Simulation summary

intermetallic CaZnGa₃ [I4̄m2, no. 119] was studied in PET-MAD-S 1.6 (machine-learned potential), where its unit cell volume equals 191.4 Å³ and its number of atoms in the cell equals 10.
MgLaNi2Bi2 [P-3m1] was studied in DFT-PBEsol, where its cell volume (6 atoms) equals 125.7 Å³.
Within hybrid DFT (HSE06), the nickel indium tin sulfide Ni₃InSnS₂ [R3̄m, no. 166] is found to have a conventional cell volume (hexagonal axes, Z = 3) of 336.8 Å³.
Within DFT (r2SCAN), Sc₄BN₅ [Ama2, no. 40] is found to have a volume of the conventional unit cell of 1763 Å³ and a number of atoms in the cell of 160.
Within MACE-MPA-0 (machine-learned potential), Sr2CaAs2O8 [R-3m] is found to have a volume of the conventional unit cell (hexagonal axes) of 551.5 Å³ and a number of formula units Z of 3.
Within DFT-PBEsol, intermetallic Fe₆CoPt [P4/mmm, no. 123] is found to have a volume of the unit cell (Z = 1) of 94.27 Å³.
Within MACE-MPA-0 (machine-learned potential), the zinc ruthenium boride ZnRu₂B₂ [P4/mbm, no. 127] is found to have a cell volume V (10 atoms) of 101.7 Å³ and a volume per atom of 10.17 Å³.
Within EAM (force field), intermetallic TiAlMoNi [Cmm2, no. 35] is found to have a unit cell volume of 371.6 Å³ and a number of formula units Z of 6.
Within SG4, intermetallic AlMo₈ [I4/mmm, no. 139] is found to have a cell volume (18 atoms) of 274.6 Å³ and a volume per atom of 15.25 Å³.
Within hybrid DFT (HSE06), Ti₄PbSiN₂ [P2/m, no. 10] is found to have a unit cell volume (8 atoms) of 109.0 Å³.
HfSSe [C2/m, no. 12] was studied in PET-OMAD-S+D3(BJ) (machine-learned potential), where its unit-cell volume (Z = 4) equals 258.7 Å³ and its volume per atom equals 21.56 Å³.
Within DFT (r2SCAN), the calcium gold phosphide CaAu₄P₂ [P4₂/mnm, no. 136] is found to have a unit-cell volume of 266.4 Å³, a number of formula units Z of 2 and a volume per atom of 19.03 Å³.
Within PET-OMat-S (machine-learned potential), Sn₃GeCSi₇ [Cm, no. 8] is found to have a cell volume V (24 atoms) of 515.2 Å³.
Within vdW-DF2, SrGeS₂ [R3̄m, no. 166] is found to have a unit cell volume (hexagonal axes) of 313.6 Å³ and a number of formula units Z of 3.
Within DFT (r2SCAN), intermetallic Ru₃Cu₂Al₅ [P2/m, no. 10] is found to have a unit-cell volume (10 atoms) of 131.3 Å³.
LaNi [P63/mmc] was studied in r²SCAN+rVV10, where its cell volume (4 atoms) equals 90.51 Å³.
Within WC, GaAlAsSb [Pmc2₁, no. 26] is found to have a unit cell volume of 206.3 Å³ and a number of atoms in the cell of 8.
Within DFT (r2SCAN), ordered Sr₀.₅Ca₀.₅N [C2/m, no. 12] is found to have a unit cell volume (16 atoms) of 317.8 Å³ and a volume per atom of 19.86 Å³.
intermetallic TaIr₅ [C2/m, no. 12] was studied in DFT (LDA), where its volume of the unit cell equals 171.0 Å³ and its number of formula units Z equals 2.
intermetallic LiIr [P6̄m2, no. 187] was studied in SevenNet-l3i5 (machine-learned potential), where its unit cell volume equals 27.25 Å³ and its number of atoms in the cell equals 2.
Within LAK, cubic AlP is found to have a unit-cell volume (Z = 4) of 166.1 Å³.
SrCoGe2 [R-3m] was studied in PET-OMat-S (machine-learned potential), where its unit cell volume (hexagonal axes) equals 243.3 Å³ and its number of atoms in the cell equals 12.
intermetallic YZrPb [P4/nmm, no. 129] was studied in SevenNet-0 (machine-learned potential), where its volume of the conventional unit cell equals 163.9 Å³ and its number of formula units Z equals 2.
Within DFT (r2SCAN), intermetallic ZrNi₄Sn [F4̄3m, no. 216] is found to have a unit cell volume of 323.7 Å³ and a number of formula units Z of 4.
Within r²SCAN+D4, CaF2 [Fm-3m] is found to have a cell volume V (12 atoms) of 160.0 Å³ and a volume per atom of 13.33 Å³.
Within GFN1-xTB (tight binding), GeSi₅ [P3m1, no. 156] is found to have a unit cell volume of 134.0 Å³ and a number of formula units Z of 1.
intermetallic InAl₂ [R3̄m, no. 166] was studied in hybrid DFT (HSE06), where its unit cell volume (hexagonal axes, Z = 3) equals 209.8 Å³ and its volume per atom equals 23.31 Å³.
Bi2CuB2O7 [P-421m] was studied in HSE06+D3, where its conventional cell volume (Z = 2) equals 269.3 Å³ and its volume per atom equals 11.22 Å³.
Within DFT (r2SCAN), intermetallic Pt₂BeAl [Fm3̄m, no. 225] is found to have a unit cell volume (16 atoms) of 208.5 Å³.
Within MACE-MPA-0 (machine-learned potential), InAlGa₂As₂P₂ [Pm, no. 6] is found to have a unit cell volume of 188.7 Å³ and a number of atoms in the cell of 8.
Within PET-OMat-S (machine-learned potential), Ti4Ni4In2BiSb [I-4] is found to have a unit cell volume of 427.8 Å³ and a number of atoms in the cell of 24.
Within DFT-PBE, antifluorite K₂Se is found to have a unit cell volume of 464.7 Å³ and a number of formula units Z of 4.